Calculated properties

formula; space group; theory; result
Pd₂Sc; C2/m; r2SCAN meta-GGA; "EFG Vzz (Sc) 1.57 ×10²¹ V/m²; quadrupole asymmetry parameter for scandium 0.60; magnitude of the Sc quadrupole coupling constant 8.33 MHz; max. NQR freq. (Sc) 1.72 MHz"
Y2GaSi2; P4/mbm; r2SCAN meta-GGA; "EFG Vzz (Si) -3.65 ×10²¹ V/m²; quadrupole asymmetry parameter for silicon 0.30"
GeNiO₆Sb; P3̄1c; r²SCAN+U; "EFG Vzz (Ni) 4.92 ×10²¹ V/m²; quadrupole asymmetry parameter for nickel 0.25; magnitude of the Ni quadrupole coupling constant 19.3 MHz; max. NQR freq. (Ni) 9.74 MHz; EFG Vzz (Ge) -3.84 ×10²¹ V/m²; quadrupole asymmetry parameter for germanium 0.62"
Cs₂PbSb₂Sr; Ibam; r²SCAN+rVV10; "EFG Vzz (Cs) -3.30 ×10²¹ V/m²; quadrupole asymmetry parameter for cesium 0.86; magnitude of the Cs quadrupole coupling constant 0.273 MHz; max. NQR freq. (Cs) 0.054 MHz; EFG Vzz (Sr) 3.15 ×10²¹ V/m²; quadrupole asymmetry parameter for strontium 0.38"
AlAs₂CsK₂; Ibam; r²SCAN+rVV10; "EFG Vzz (Cs) -18.5 ×10²¹ V/m²; quadrupole asymmetry parameter for cesium 0.26; magnitude of the Cs quadrupole coupling constant 1.54 MHz; max. NQR freq. (Cs) 0.327 MHz; EFG Vzz (K) -3.38 ×10²¹ V/m²; quadrupole asymmetry parameter for potassium 0.50"
AcCa₂PaSb₄; P2/m; r²SCAN+rVV10; "EFG Vzz (Ac) 6.92 ×10²¹ V/m²; quadrupole asymmetry parameter for actinium 0.59"
MgRh₃Sc₄; P4/mmm; r2SCAN meta-GGA; "EFG Vzz (Sc) 1.01 ×10²¹ V/m²; quadrupole asymmetry parameter for scandium 0.64; magnitude of the Sc quadrupole coupling constant 5.39 MHz; max. NQR freq. (Sc) 1.10 MHz; EFG Vzz (Mg) 0.16 ×10²¹ V/m²; quadrupole asymmetry parameter for magnesium 0.00"
BiErK₂Se₄; P2/m; r²SCAN+rVV10; "EFG Vzz (Bi) 4.59 ×10²¹ V/m²; quadrupole asymmetry parameter for bismuth 0.43; magnitude of the Bi quadrupole coupling constant 46.8 MHz; max. NQR freq. (Bi) 7.69 MHz"
Br₆Li₂Mn; P3̄1m; r²SCAN+U+rVV10; "EFG Vzz (Li) 0.005 ×10²¹ V/m²; quadrupole asymmetry parameter for lithium 0.00; magnitude of the Li quadrupole coupling constant 0.0051 MHz; max. NQR freq. (Li) 0.0025 MHz; EFG Vzz (Mn) -0.059 ×10²¹ V/m²; quadrupole asymmetry parameter for manganese 0.00"
C₁₂H₁₈N₄O₂; C2/c; r²SCAN+rVV10; "EFG Vzz (O) 15.7 ×10²¹ V/m²; quadrupole asymmetry parameter for oxygen 0.95; magnitude of the O quadrupole coupling constant 9.73 MHz; max. NQR freq. (O) 2.60 MHz"
Ag₅Sr₅Zn₂; C2/m; r2SCAN meta-GGA; "EFG Vzz (Zn) 4.81 ×10²¹ V/m²; quadrupole asymmetry parameter for zinc 0.13; magnitude of the Zn quadrupole coupling constant 14.2 MHz; max. NQR freq. (Zn) 4.24 MHz"
YPt4GaAl2; R-3m; r2SCAN meta-GGA; "EFG Vzz (Al) 3.06 ×10²¹ V/m²; quadrupole asymmetry parameter for aluminum 0.00; magnitude of the Al quadrupole coupling constant 10.8 MHz; max. NQR freq. (Al) 3.25 MHz"
Cs2Er2US6; C2/m; r²SCAN+rVV10; "EFG Vzz (Cs) -13.7 ×10²¹ V/m²; quadrupole asymmetry parameter for cesium 0.02; magnitude of the Cs quadrupole coupling constant 1.14 MHz; max. NQR freq. (Cs) 0.243 MHz"
AgMg₄PdRh₂; R3̄m; r2SCAN meta-GGA; "EFG Vzz (Rh) 0.11 ×10²¹ V/m²; quadrupole asymmetry parameter for rhodium 0.00; EFG Vzz (Pd) -0.26 ×10²¹ V/m²; quadrupole asymmetry parameter for palladium 0.00; magnitude of the Pd quadrupole coupling constant 4.10 MHz; max. NQR freq. (Pd) 1.23 MHz"
MgMo₂O₁₀P₂; P1̄; r²SCAN+U; "EFG Vzz (Mg) 0.56 ×10²¹ V/m²; quadrupole asymmetry parameter for magnesium 0.25; magnitude of the Mg quadrupole coupling constant 2.70 MHz; max. NQR freq. (Mg) 0.798 MHz; EFG Vzz (P) 1.36 ×10²¹ V/m²; quadrupole asymmetry parameter for phosphorus 0.73"
AgAu₄CaMg₂; R3̄m; r2SCAN meta-GGA; "EFG Vzz (Ca) -0.66 ×10²¹ V/m²; quadrupole asymmetry parameter for calcium 0.00; magnitude of the Ca quadrupole coupling constant 0.650 MHz; max. NQR freq. (Ca) 0.139 MHz; EFG Vzz (Mg) 1.57 ×10²¹ V/m²; quadrupole asymmetry parameter for magnesium 0.00"